First-principles data

[DFT-r2SCAN] Sr3NiZn3 (C2/m): elastic constant C11 = 33.3 GPa, elastic constant C12 = 23.3 GPa, elastic constant C13 = 22.8 GPa, elastic constant C22 = 47.5 GPa, elastic constant C23 = 32.3 GPa, elastic constant C33 = 59.7 GPa
[PBEsol+U] CaNb3O8 (Cm): elastic constant C11 = 223 GPa, elastic constant C12 = 96.2 GPa, elastic constant C13 = 91.6 GPa, elastic constant C22 = 292 GPa, elastic constant C23 = 70.8 GPa, elastic constant C33 = 264 GPa
[DFT-r2SCAN] BaBiO(AsO4) (P-1): elastic constant C45 = 8.4 GPa, elastic constant C46 = -0.3 GPa, elastic constant C56 = 7.6 GPa
[DFT-r2SCAN] MgCdSnO4 (Imma): elastic constant C11 = 197 GPa, elastic constant C12 = 78.3 GPa, elastic constant C13 = 121 GPa, elastic constant C22 = 275 GPa, elastic constant C23 = 120 GPa, elastic constant C33 = 178 GPa
[r2SCAN+rVV10] yttrium thiophosphate (P2_1/c): elastic constant C44 = 15.3 GPa, elastic constant C55 = 18.6 GPa, elastic constant C66 = 8.9 GPa, elastic constant C15 = -7.2 GPa, elastic constant C25 = -5.3 GPa, elastic constant C35 = -14.8 GPa
[DFT-r2SCAN] BaAg2CuF6 (P2_1/c): elastic constant C44 = 7.1 GPa, elastic constant C55 = 11.2 GPa, elastic constant C66 = 23.2 GPa, elastic constant C15 = -5.9 GPa, elastic constant C25 = 8.2 GPa, elastic constant C35 = -2.6 GPa
[DFT-r2SCAN] MnCoAs (P-62m): elastic constant C11 = 215 GPa, elastic constant C12 = 70.4 GPa, elastic constant C13 = 102 GPa, elastic constant C33 = 233 GPa, elastic constant C44 = 56.7 GPa
[DFT-r2SCAN] YZr3N4 (Cmmm): elastic constant C44 = 142 GPa, elastic constant C55 = 194 GPa, elastic constant C66 = 142 GPa
[DFT-r2SCAN] calcium indium sulfide (P4_122): elastic constant C11 = 105 GPa, elastic constant C12 = 43.4 GPa, elastic constant C13 = 58.7 GPa, elastic constant C33 = 84.2 GPa, elastic constant C44 = 33.2 GPa, elastic constant C66 = 14.1 GPa
[r2SCAN+U+rVV10] NiC4O4·4H2O (C2/c): elastic constant C11 = 39.2 GPa, elastic constant C12 = 47.1 GPa, elastic constant C13 = 14.9 GPa, elastic constant C22 = 123 GPa, elastic constant C23 = 24.9 GPa, elastic constant C33 = 44.0 GPa
[DFT-r2SCAN] Ba2La(CO3)3F (P2_1/m): elastic constant C11 = 137 GPa, elastic constant C12 = 35.5 GPa, elastic constant C13 = 47.3 GPa, elastic constant C22 = 142 GPa, elastic constant C23 = 51.4 GPa, elastic constant C33 = 97.5 GPa
[r2SCAN+U] Y2MgCoO6 (P2_1/c): elastic constant C11 = 291 GPa, elastic constant C12 = 140 GPa, elastic constant C13 = 117 GPa, elastic constant C22 = 268 GPa, elastic constant C23 = 121 GPa, elastic constant C33 = 303 GPa
[DFT-r2SCAN] IrSiS (P2_1): elastic constant C11 = 337 GPa, elastic constant C12 = 83.6 GPa, elastic constant C13 = 95.1 GPa, elastic constant C22 = 377 GPa, elastic constant C23 = 84.1 GPa, elastic constant C33 = 356 GPa
[DFT-r2SCAN] ScRu2Si (Fm-3m): elastic constant C11 = 353 GPa, elastic constant C12 = 142 GPa, elastic constant C44 = 63.2 GPa
[DFT-r2SCAN] Li4Ca3Si2N6 (C2/m): elastic constant C11 = 197 GPa, elastic constant C12 = 74.8 GPa, elastic constant C13 = 60.9 GPa, elastic constant C22 = 189 GPa, elastic constant C23 = 47.7 GPa, elastic constant C33 = 215 GPa
[DFT-r2SCAN] Cu3Ag (Pmma): elastic constant C44 = 63.4 GPa, elastic constant C55 = 67.3 GPa, elastic constant C66 = 71.6 GPa
[DFT-r2SCAN] BaZnTe2O7 (Ama2): elastic constant C11 = 233 GPa, elastic constant C12 = 53.7 GPa, elastic constant C13 = 59.9 GPa, elastic constant C22 = 100 GPa, elastic constant C23 = 32.7 GPa, elastic constant C33 = 245 GPa
[r2SCAN+U] BiNiPtO6 (P4_2nm): elastic constant C11 = 203 GPa, elastic constant C12 = 171 GPa, elastic constant C13 = 131 GPa, elastic constant C33 = 371 GPa, elastic constant C44 = 73.9 GPa, elastic constant C66 = 157 GPa
[r2SCAN+rVV10] AsI3F6 (P-1): elastic constant C24 = 0.1 GPa, elastic constant C25 = 0.5 GPa, elastic constant C26 = 6.5 GPa, elastic constant C34 = -4.0 GPa, elastic constant C35 = 7.7 GPa, elastic constant C36 = -0.3 GPa
[DFT-r2SCAN] CoNi2 (C2/c): elastic constant C44 = 105 GPa, elastic constant C55 = 86.1 GPa, elastic constant C66 = 129 GPa, elastic constant C15 = 44.3 GPa, elastic constant C25 = -46.8 GPa, elastic constant C35 = -17.1 GPa
[DFT-r2SCAN] ordered Mg3In0.8Al0.2 (P4/mmm): elastic constant C11 = 72.7 GPa, elastic constant C12 = 32.2 GPa, elastic constant C13 = 31.5 GPa, elastic constant C33 = 73.6 GPa, elastic constant C44 = 26.5 GPa, elastic constant C66 = 25.9 GPa
[DFT-r2SCAN] TiNb5C5 (C2/m): elastic constant C11 = 527 GPa, elastic constant C12 = 120 GPa, elastic constant C13 = 178 GPa, elastic constant C22 = 562 GPa, elastic constant C23 = 116 GPa, elastic constant C33 = 505 GPa
[DFT-r2SCAN] CaLu2S4 (Pnma): elastic constant C44 = 26.1 GPa, elastic constant C55 = 38.7 GPa, elastic constant C66 = 48.6 GPa
[r2SCAN+rVV10] Y5RhTe4 (I4/mmm): elastic constant C11 = 104 GPa, elastic constant C12 = 62.6 GPa, elastic constant C13 = 33.7 GPa, elastic constant C33 = 116 GPa, elastic constant C44 = 29.0 GPa, elastic constant C66 = 75.4 GPa
[DFT-r2SCAN] Y4Cu3Al (Pmm2): elastic constant C44 = 29.9 GPa, elastic constant C55 = 3.4 GPa, elastic constant C66 = 42.1 GPa
[DFT-r2SCAN] Mg3Zn2In2 (C2/m): elastic constant C44 = 26.6 GPa, elastic constant C55 = 20.7 GPa, elastic constant C66 = 23.7 GPa, elastic constant C15 = 5.4 GPa, elastic constant C25 = 2.2 GPa, elastic constant C35 = -4.5 GPa
[DFT-r2SCAN] PdSc6S4 (Cmcm): elastic constant C11 = 170 GPa, elastic constant C12 = 78.9 GPa, elastic constant C13 = 51.3 GPa, elastic constant C22 = 158 GPa, elastic constant C23 = 62.1 GPa, elastic constant C33 = 179 GPa
[DFT-r2SCAN] YSc2AgO (P4/mmm): elastic constant C11 = 159 GPa, elastic constant C12 = 91.9 GPa, elastic constant C13 = 52.7 GPa, elastic constant C33 = 186 GPa, elastic constant C44 = 65.8 GPa, elastic constant C66 = 46.8 GPa
[DFT-r2SCAN] uranium boron carbide (Cmcm): elastic constant C44 = 127 GPa, elastic constant C55 = 172 GPa, elastic constant C66 = 149 GPa
[DFT-r2SCAN] Sm4Mg7Ge6 (C2/m): elastic constant C46 = -4.6 GPa
[r2SCAN+rVV10] silver chromium thiophosphate (P2/c): elastic constant C11 = 31.2 GPa, elastic constant C12 = 14.8 GPa, elastic constant C13 = 13.0 GPa, elastic constant C22 = 95.1 GPa, elastic constant C23 = 31.6 GPa, elastic constant C33 = 98.2 GPa
[DFT-r2SCAN] La3PdAg3 (Imm2): elastic constant C11 = 55.7 GPa, elastic constant C12 = 42.0 GPa, elastic constant C13 = 41.5 GPa, elastic constant C22 = 85.8 GPa, elastic constant C23 = 54.9 GPa, elastic constant C33 = 82.0 GPa